DFT results

Pd5Sn7 [C2] by r²SCAN → N(EF) with SOC 0.33 per eV per atom
Sr3Al4 [Immm] by r²SCAN → ε″ (interband, 3 eV) 7.9, ε″ (interband, 5 eV) 4.7
trigonal Nb₂TiSiC₄ [P3m1], +0.8% uniaxial strain parallel to [112̄0] by r²SCAN → mean ε_trans -0.297 %
monoclinic MgIn₄Ga [C2/m] by r²SCAN (remark: metallic, and in good metals electrons carry most of the heat) → Pugh's ductility index (B/G) 6.12, longitudinal speed of sound 2.94 km s⁻¹, transverse acoustic velocity 1.08 km s⁻¹, mean sound velocity vm 1.22 km s⁻¹, Debye temperature TD 127 K, amorphous limit of the lattice thermal conductivity 0.34 W/(m·K)
hexagonal YMgIn [P6̄2m], neutral indium vacancy (V_In), 1a site (0, 0, 0), In-rich conditions by r²SCAN → unrelaxed formation energy E_f 2.59 eV
tetragonal Zr₂MoGe₂ (101) surface [P4/mbm], 9.9 Å thick by HSE → density of states within about 0.2 eV of the Fermi energy 0.427 states/eV per atom
ZrAu9 [C2/m] by r²SCAN → absorption cross section per particle volume (C_abs/V) for a small sphere immersed in water, 400 to 700 nm 16 μm²/μm³, absorption cross section per particle volume (C_abs/V) for a small sphere immersed in water, 700 to 1350 nm 4.2 μm²/μm³
A15 Mo₃Ir (111) surface by r²SCAN → surface energy γ 3.05 J/m^2
Y2NiAl7 [I41md] by r²SCAN → unscreened Drude ħω_p 3.24 eV, smallest eigenvalue of the unscreened plasma frequency tensor 2.69 eV, energy of the lowest plasmon mode 14.64 eV, localised surface plasmon Q factor (−ε1/ε2) for 633 nm light 0.11, αs (opaque sample) 39 %, daylight transmission at 10 nm thickness 17 %
vaterite lutetium orthoborate [C2/c] by r²SCAN → formation energy -3.33 eV/atom
Sr4Sb2O [I4mm], (100) surface, 7.4 Å film by AM05 → E_vac − EF 2.22 eV
wolframite indium orthotantalate by GGA-PBEsol → calculated minimum direct band gap 3.789 eV
monoclinic Ba₃GeAs [P2₁/m] by r²SCAN+rVV10 → magnitude of e²qQ/h at the As site 6.11 MHz, highest NQR transition frequency for As 3.42 MHz
tetragonal Mg₃ZrIr₄ [P4/mmm] by GGA-PBEsol → bulk resistivity at room temperature 4.8 μΩ cm
orthorhombic calcium indium sulfide [Cccm], indium-on-calcium antisite defect (In_Ca) by r²SCAN with HSE06 band edges → ZPL energy for electron capture by the +1 charge state 1.61 eV, reorganisation energy λ for electron capture by a centre of charge +1 0.89 eV, average phonon energy for electron capture in charge state +1 25 meV, classical ΔEb for nonradiative electron capture at charge +1 0.15 eV, luminescence peak if a centre of charge +1 captures an electron radiatively 0.72 eV, PL FWHM (300 K, electron capture, initial charge +1) 0.53 eV
NiAs-type RhBi by PBEsol+SOC → SC gap 0.70 meV, relative variation of the superconducting energy gap Δ 52 %, London magnetic penetration depth 48 nm, coherence length ξ 97 nm, phonon-enhanced Sommerfeld coefficient 6.1 mJ/(K² mol of formula units), total density of states at EF (spin up + spin down) 0.68 per eV per atom